Simulation summary

With r2SCAN, we obtain for DyGa3 intermetallic (space group No. 221) an energy above hull (E_hull) of 33 meV per atom, a DOS at EF of 0.42 per eV per atom, a band-structure Sommerfeld coefficient γ_band of 3.96 mJ/(mol K²) and a density of 8.15 g cm⁻³. Calculations on Pd9InAl2 intermetallic (space group No. 123) with r2SCAN yield an energy above hull (E_hull) of 45 meV per atom, a cohesive energy per atom of 4.43 eV/atom, a DOS at EF of 0.73 per eV per atom, a band-structure Sommerfeld coefficient γ_band of 20.6 mJ/(mol K²) and a density of 10.39 g cm⁻³. Calculations on benitoite-type BaZrSi3O9 with r2SCAN yield a constant-volume heat capacity (Cv, 50 K) of 41 J/(mol K), a constant-volume heat capacity (Cv, 100 K) of 97 J/(mol K), a constant-volume heat capacity (Cv, 200 K) of 179 J/(mol K), a constant-volume heat capacity (Cv, 298 K) of 231 J/(mol K), a constant-volume heat capacity (Cv, 600 K) of 305 J/(mol K) and a constant-volume heat capacity (Cv, 1000 K) of 330 J/(mol K). Calculations on IrRh6In intermetallic (space group No. 123) (+3% uniaxial strain along [001]) with PBEsol+DMFT yield a Sommerfeld constant of 19.304 mJ/(mol K²). With r2SCAN, we obtain for Zr2CoCu intermetallic (space group No. 38) an energy above hull (E_hull) of 44 meV per atom, a cohesive energy per atom of 5.20 eV/atom, a DOS at EF of 0.59 per eV per atom, a band-structure Sommerfeld coefficient γ_band of 5.56 mJ/(mol K²) and a density of 7.44 g cm⁻³. With r2SCAN, we obtain for MgNi2Sn2 (space group Pmmn) an energy above hull (E_hull) of 6 meV per atom, a cohesive energy per atom of 3.75 eV/atom, a DOS at EF of 0.38 per eV per atom, a band-structure Sommerfeld coefficient γ_band of 4.45 mJ/(mol K²), a density of 7.32 g cm⁻³ and a spin-orbit-corrected formation energy per atom of -0.240 eV/atom. Calculations on HfTi3 intermetallic (space group No. 191) with a learned potential, harmonic, on a structure that the potential relaxed and DFT didn't yield an ω_upper/ω_lower of the lowest phonon gap (MLIP, 1 if none) of 1, a ZPE (MLIP) of 32.4 meV per atom and a harmonic lattice entropy at 298 K from ML force field phonons of 128.4 J/(mol K). Calculations on NbGeO4 (space group No. 65) (+2% biaxial strain in the (001) plane) with PBEsol+DMFT yield a Sommerfeld constant of 4.746 mJ/(mol K²). With r2SCAN, we obtain for BaCu9Sn4 intermetallic (space group No. 140) an energy above hull (E_hull) of 0.0 meV per atom, a cohesive energy per atom of 3.73 eV/atom, a DOS at EF of 0.18 per eV per atom, a band-structure Sommerfeld coefficient γ_band of 6.0 mJ/(mol K²), a density of 8.36 g cm⁻³ and a spin-orbit-corrected formation energy per atom of -0.152 eV/atom. With r2SCAN, we obtain for HfCuGa2 intermetallic (space group No. 123) an energy above hull (E_hull) of 7 meV per atom, a cohesive energy per atom of 4.38 eV/atom, a DOS at EF of 0.29 per eV per atom, a band-structure Sommerfeld coefficient γ_band of 2.72 mJ/(mol K²), a density of 10.14 g cm⁻³ and a spin-orbit-corrected formation energy per atom of -0.396 eV/atom. With r2SCAN, we obtain for MgTiNiCu intermetallic (space group No. 216) an energy above hull (E_hull) of 95 meV per atom, a cohesive energy per atom of 3.90 eV/atom, a DOS at EF of 0.79 per eV per atom, a band-structure Sommerfeld coefficient γ_band of 7.48 mJ/(mol K²) and a density of 5.83 g cm⁻³. Calculations on La3PdAu2Hg2In (space group Amm2) with r2SCAN yield an energy above hull (E_hull) of 0.0 meV per atom, a cohesive energy per atom of 3.71 eV/atom, a DOS at EF of 0.67 per eV per atom, a band-structure Sommerfeld coefficient γ_band of 14.22 mJ/(mol K²), a density of 10.65 g cm⁻³ and a spin-orbit-corrected formation energy per atom of -0.847 eV/atom. With r2SCAN, we obtain for SrPt3As (space group I4mm) an energy above hull (E_hull) of 55 meV per atom, a cohesive energy per atom of 5.10 eV/atom, a DOS at EF of 0.69 per eV per atom, a band-structure Sommerfeld coefficient γ_band of 8.15 mJ/(mol K²), a density of 12.9 g cm⁻³ and a spin-orbit-corrected formation energy per atom of -0.723 eV/atom. With r2SCAN, we obtain for Y2Zn2InAl intermetallic (space group No. 8) an energy above hull (E_hull) of 30 meV per atom, a cohesive energy per atom of 3.39 eV/atom, a DOS at EF of 0.47 per eV per atom, a band-structure Sommerfeld coefficient γ_band of 6.66 mJ/(mol K²) and a density of 5.77 g cm⁻³. Calculations on Rb3GaO3 (space group C2/m) with r2SCAN yield a constant-volume heat capacity (Cv, 50 K) of 60.2 J/(mol K), a constant-volume heat capacity (Cv, 100 K) of 101.5 J/(mol K), a constant-volume heat capacity (Cv, 200 K) of 137.2 J/(mol K), a constant-volume heat capacity (Cv, 298 K) of 153.3 J/(mol K), a constant-volume heat capacity (Cv, 600 K) of 168.0 J/(mol K) and a constant-volume heat capacity (Cv, 1000 K) of 172.2 J/(mol K). With r2SCAN+U, we obtain for barium iron ruthenium oxide (Ba3Fe2RuO9) (space group No. 164) an energy above hull (E_hull) of 7 meV per atom, a DOS at EF of 0.44 per eV per atom, a band-structure Sommerfeld coefficient γ_band of 15.5 mJ/(mol K²) and a density of 6.52 g cm⁻³. Calculations on CaHfTiPt2 intermetallic (space group No. 119) with r2SCAN yield an energy above hull (E_hull) of 75 meV per atom, a cohesive energy per atom of 5.80 eV/atom, a DOS at EF of 0.46 per eV per atom, a band-structure Sommerfeld coefficient γ_band of 5.45 mJ/(mol K²), a density of 10.18 g cm⁻³ and a spin-orbit-corrected formation energy per atom of -0.904 eV/atom. With r2SCAN+rVV10, we obtain for CsZn4Sb3 (space group P4/mmm) an energy above hull (E_hull) of 8 meV per atom, a cohesive energy per atom of 2.21 eV/atom, a DOS at EF of 0.13 per eV per atom, a band-structure Sommerfeld coefficient γ_band of 2.48 mJ/(mol K²), a density of 5.79 g cm⁻³ and a spin-orbit-corrected formation energy per atom of -0.229 eV/atom. Calculations on silver nickel fluoride (Ag2NiF5) (space group No. 55) with r2SCAN+U yield an energy above hull (E_hull) of 36 meV per atom, a DOS at EF of 0.17 per eV per atom, a band-structure Sommerfeld coefficient γ_band of 3.20 mJ/(mol K²) and a density of 6.35 g cm⁻³. Calculations on YbPdTl intermetallic (space group No. 189) with r2SCAN yield an energy above hull (E_hull) of 0.0 meV per atom, a cohesive energy per atom of 3.41 eV/atom, a DOS at EF of 0.82 per eV per atom, a band-structure Sommerfeld coefficient γ_band of 5.82 mJ/(mol K²), a density of 11.98 g cm⁻³ and a spin-orbit-corrected formation energy per atom of -0.710 eV/atom. With r2SCAN, we obtain for MgTi2V (space group P4/mmm) an energy above hull (E_hull) of 79 meV per atom, a cohesive energy per atom of 3.86 eV/atom, a DOS at EF of 0.63 per eV per atom, a band-structure Sommerfeld coefficient γ_band of 5.96 mJ/(mol K²) and a density of 3.99 g cm⁻³. With PBEsol+DMFT, we obtain for Z-phase TaCrN (space group No. 129) (-0.5% biaxial strain in the (100) plane) a Sommerfeld constant of 2.709 mJ/(mol K²). Calculations on lanthanum yttrium phosphide (La5Y3P8) (space group No. 166) with r2SCAN+rVV10 yield an energy above hull (E_hull) of 21 meV per atom, a cohesive energy per atom of 5.73 eV/atom, a DOS at EF of 0.04 per eV per atom, a band-structure Sommerfeld coefficient γ_band of 1.6 mJ/(mol K²) and a density of 4.86 g cm⁻³. With r2SCAN, we obtain for calcium carbide (CaC6) (space group No. 194) an energy above hull (E_hull) of 36 meV per atom, a cohesive energy per atom of 6.89 eV/atom, a DOS at EF of 0.21 per eV per atom, a band-structure Sommerfeld coefficient γ_band of 3.43 mJ/(mol K²) and a density of 2.58 g cm⁻³. Calculations on α-VIr (space group No. 65) (-2.4% uniaxial strain along [010]) with PBEsol+DMFT yield a Sommerfeld constant of 4.402 mJ/(mol K²). With r2SCAN+rVV10, we obtain for Ba2MnSbSe5 (space group No. 36) an energy above hull (E_hull) of 52 meV per atom, a cohesive energy per atom of 4.04 eV/atom, a DOS at EF of 0.41 per eV per atom, a band-structure Sommerfeld coefficient γ_band of 8.64 mJ/(mol K²), a density of 5.38 g cm⁻³ and a spin-orbit-corrected formation energy per atom of -1.348 eV/atom. Calculations on scandium nickel silicide (Sc2Ni6Si) (space group No. 164) with r2SCAN yield an energy above hull (E_hull) of 45 meV per atom, a cohesive energy per atom of 5.03 eV/atom, a DOS at EF of 0.48 per eV per atom, a band-structure Sommerfeld coefficient γ_band of 10.26 mJ/(mol K²) and a density of 6.78 g cm⁻³. Calculations on Sc7Au2Te2 (space group Imm2) with r2SCAN yield an energy above hull (E_hull) of 27 meV per atom, a cohesive energy per atom of 4.46 eV/atom, a DOS at EF of 0.79 per eV per atom, a band-structure Sommerfeld coefficient γ_band of 20.4 mJ/(mol K²), a density of 6.31 g cm⁻³ and a spin-orbit-corrected formation energy per atom of -0.879 eV/atom. Calculations on V4WRu intermetallic (space group No. 65) with r2SCAN yield an energy above hull (E_hull) of 9 meV per atom, a cohesive energy per atom of 5.74 eV/atom, a DOS at EF of 0.46 per eV per atom, a band-structure Sommerfeld coefficient γ_band of 6.60 mJ/(mol K²), a density of 9.95 g cm⁻³ and a spin-orbit-corrected formation energy per atom of -0.247 eV/atom. Calculations on Ag3Cu intermetallic (space group No. 123) with r2SCAN yield a lowest q = 0 optical phonon frequency ν_opt (minus sign if imaginary) of 81.76 1/cm, an average linear thermal expansion coefficient at room temperature of 19.15 ppm/K, a Grüneisen parameter at room temperature of 2.549, a Cp at room temperature of 101.84 J/(mol K) and a third-law entropy at 298.15 K of 165.08 J/(mol K). With r2SCAN, we obtain for Th2Re2Si2C (space group No. 12) an energy above hull (E_hull) of 0.0 meV per atom, a cohesive energy per atom of 6.93 eV/atom, a DOS at EF of 0.27 per eV per atom, a band-structure Sommerfeld coefficient γ_band of 4.48 mJ/(mol K²), a density of 11.57 g cm⁻³ and a spin-orbit-corrected formation energy per atom of -0.654 eV/atom. With PBEsol+DMFT, we obtain for yttrium nickel palladium arsenide (Y4NiPd3As4) (space group No. 6) a Sommerfeld constant of 1.31 mJ/(mol K²).